| Formula | Symmetry | Method | Remark | Result |
|---|---|---|---|---|
| monoclinic bismuth sodium titanate | C2/m, #12 | HSE | - | unit-cell volume (Z = 2) 306.1 Å³ |
| monoclinic potassium hydroxide | P2<sub>1</sub>/c, #14 | optB86b-vdW | - | volume of the conventional unit cell (Z = 4) 161.9 Å³ |
| TaWN2 | Cmc21 | r²SCAN+D3(BJ) | - | conventional cell volume 166.0 Å³; number of atoms in the cell 16 |
| orthorhombic ordered Sn<sub>0.25</sub>Si<sub>0.25</sub>Ge<sub>0.5</sub> | Fmm2, #42 | MS2 | - | cell volume (16 atoms) 315.5 Å³; volume per atom 19.72 Å³ |
| tetragonal LaY<sub>2</sub>Au<sub>2</sub>Zn | I4mm, #107 | r²SCAN | - | volume of the conventional unit cell (Z = 4) 580.2 Å³; volume per atom 24.18 Å³ |
| monoclinic Nb<sub>4</sub>Au | C2/m, #12 | GGA-PBEsol | - | cell volume V 173.1 Å³; number of atoms in the cell 10; volume per atom 17.31 Å³ |
| CuNi3O4 | I4/mcm | r²SCANh | - | cell volume V 291.8 Å³; number of atoms in the cell 32 |
| hexagonal LaAuZn | P-6m2, #187 | WC | - | volume of the unit cell (3 atoms) 67.23 Å³ |
| rhombohedral Ca<sub>4</sub>PdO<sub>6</sub> | R-3c, #167 | LAK | - | conventional cell volume (hexagonal axes, Z = 6) 857.0 Å³; volume per atom 12.98 Å³ |
| orthorhombic MgGeN2 | Pna21 | HSE | - | volume of the conventional unit cell 187.2 Å³; number of formula units Z 4 |
| hcp lutetium | - | GGA-PBEsol | - | unit cell volume 55.05 Å³; number of atoms in the cell 2; volume per atom 27.52 Å³ |
| δ-gallium(II) selenide | - | vdW-DF-C09 | - | unit cell volume (16 atoms) 397.2 Å³ |
| monoclinic ordered Sn<sub>0.125</sub>Ge<sub>0.125</sub>Si<sub>0.75</sub> | Pm, #6 | HSE | - | cell volume (8 atoms) 175.9 Å³; volume per atom 21.99 Å³ |
| orthorhombic ordered PbS<sub>0.5</sub>Se<sub>0.25</sub>Te<sub>0.25</sub> | Pmm2, #25 | rev-vdW-DF2 | - | cell volume (8 atoms) 231.2 Å³ |
| orthorhombic lithium zinc silicate | Pmn2<sub>1</sub>, #31 | r²SCAN | - | cell volume 161.0 Å³; number of formula units Z 2 |
| cubic NaAg<sub>3</sub>ZrS<sub>4</sub> | P-43m, #215 | Hartree-Fock | - | unit-cell volume (Z = 1) 288.0 Å³ |
| antiperovskite Mn3InN | Pm-3m | r²SCAN | - | unit cell volume 69.00 Å³; number of formula units Z 1; volume per atom 13.80 Å³ |
| monoclinic Ag<sub>2</sub>H<sub>6</sub>N<sub>2</sub>IBr | Pm, #6 | GGA-PBEsol | - | unit-cell volume 178.2 Å³; number of atoms in the cell 12 |
| orthorhombic MoCoGe | Pnma, #62 | r²SCAN | - | unit-cell volume 159.4 Å³; number of atoms in the cell 12 |
| BiAlF6 | R-3 | vdW-DF3-opt2 | doubtful: it relaxed to a cell whose proportions differ from the given one's by over 8% | unit-cell volume (hexagonal axes, Z = 3) 328.2 Å³ |
| trigonal KYS<sub>2</sub> | P-3m1, #164 | TM | - | conventional cell volume (4 atoms) 103.0 Å³; volume per atom 25.74 Å³ |
| wolframite-type manganese molybdate | - | r²SCANh | - | unit cell volume (Z = 2) 135.2 Å³; volume per atom 11.27 Å³ |
| triclinic Mg<sub>3</sub>Hf<sub>2</sub>Zr<sub>4</sub>In<sub>3</sub> | P-1, #2 | PET-OMAD-S (machine-learned potential) | - | unit cell volume (Z = 1) 251.0 Å³; volume per atom 20.92 Å³ |
| GaSnNO4 | Pc | r²SCAN+rVV10 | - | cell volume (70 atoms) 847.7 Å³ |
| hexagonal silicon carbide | P-6m2, #187 | DFT-LDA | - | unit-cell volume 53.10 Å³; number of formula units Z 2 |
| hexagonal Y<sub>2</sub>AlAs<sub>3</sub> | P-6m2, #187 | PET-MAD-S 1.6 (machine-learned potential) | - | unit-cell volume 138.6 Å³; number of atoms in the cell 6 |
| orthorhombic C<sub>16</sub>H<sub>8</sub>Te<sub>3</sub> | P2<sub>1</sub>2<sub>1</sub>2<sub>1</sub>, #19 | r²SCAN+rVV10 | - | cell volume (Z = 4) 1447 Å³ |
| monoclinic K<sub>2</sub>InCoO<sub>4</sub> | Cm, #8 | PET-OMat-S (machine-learned potential) | - | unit cell volume (16 atoms) 312.5 Å³; volume per atom 19.53 Å³ |
| monoclinic ordered Cd<sub>0.6</sub>Zn<sub>0.4</sub>S<sub>0.2</sub>Te<sub>0.8</sub> | Cm, #8 | GGA-PBEsol | - | volume of the conventional unit cell 589.2 Å³; number of atoms in the cell 20 |
| monoclinic NbSnPb | Cc, #9 | r²SCAN | - | unit cell volume (Z = 8) 562.3 Å³ |
| trigonal WMoCAl | P3m1, #156 | MACE-MPA-0 (machine-learned potential) | - | conventional cell volume 52.55 Å³; number of atoms in the cell 4 |
| tetragonal TaNb<sub>2</sub>Mo<sub>2</sub> | I4/mmm, #139 | r²SCAN | - | unit-cell volume (10 atoms) 169.1 Å³; volume per atom 16.91 Å³ |